Calculated properties

Ar(111) with a WSe2(0001) overlayer by r2SCAN+rVV10 with HSE06 band edges => ΔEv (WSe2 relative to Ar) 6.06 eV, ΔEc (WSe2 relative to Ar) -2.94 eV
RbNdS2(0001) with an YVO4(100) overlayer by r2SCAN+rVV10 with HSE06 band edges (remark: 4f levels left out) => ΔEv (YVO4 relative to RbNdS2) -3.83 eV, ΔEc (YVO4 relative to RbNdS2) -2.45 eV
BaO(100) with an AlInN2(100) [wurtzite (11-20)] overlayer by r2SCAN+rVV10 with HSE06 band edges => ΔEv (AlInN2 relative to BaO) 1.57 eV, ΔEc (AlInN2 relative to BaO) 0.861 eV
AlP(110) with a Rb2O(110) overlayer by r2SCAN+rVV10 with HSE06 band edges => ΔEv (Rb2O relative to AlP) 1.34 eV, ΔEc (Rb2O relative to AlP) 1.82 eV
rhombohedral InSe(0001) with a Te(10-10) overlayer by r2SCAN+rVV10 with HSE06 band edges => ΔEv (Te relative to InSe) 0.910 eV, ΔEc (Te relative to InSe) 0.197 eV
Ge(100) with a FeS2(100) overlayer by r2SCAN+rVV10 with HSE06 band edges => ΔEv (FeS2 relative to Ge) -1.60 eV, ΔEc (FeS2 relative to Ge) -0.0287 eV
Cs2PbCl6(110) with a cubic LaAlO3(110) overlayer by r2SCAN+rVV10 with HSE06 band edges => ΔEv (LaAlO3 relative to Cs2PbCl6) 1.17 eV, ΔEc (LaAlO3 relative to Cs2PbCl6) 3.62 eV
P-4m2 AlInAs2(100) [zincblende (110)] on I-42m Cu2CdGeSe4(001), fit 2 by r2SCAN+rVV10 with HSE06 band edges => ΔEv (AlInAs2 relative to Cu2CdGeSe4) 0.188 eV, ΔEc (AlInAs2 relative to Cu2CdGeSe4) 0.758 eV
InGaN2(010) [wurtzite (10-10)] with a SrZnF4(101) overlayer by r2SCAN+rVV10 with HSE06 band edges => ΔEv (SrZnF4 relative to InGaN2) -3.66 eV, ΔEc (SrZnF4 relative to InGaN2) 2.40 eV
MgWO4(010) with a SiO2(100) [P4_12_12] overlayer by r2SCAN+rVV10 with HSE06 band edges => ΔEv (SiO2 relative to MgWO4) 0.26 eV, ΔEc (SiO2 relative to MgWO4) 3.00 eV
Bi2S3(100) with a ZrMo2O8(001) overlayer by r2SCAN+rVV10 with HSE06 band edges => ΔEv (ZrMo2O8 relative to Bi2S3) -2.56 eV, ΔEc (ZrMo2O8 relative to Bi2S3) 0.139 eV
AgAlO2(10-10) with a ScF3(110) overlayer by r2SCAN+rVV10 with HSE06 band edges => ΔEv (ScF3 relative to AgAlO2) -4.00 eV, ΔEc (ScF3 relative to AgAlO2) 1.92 eV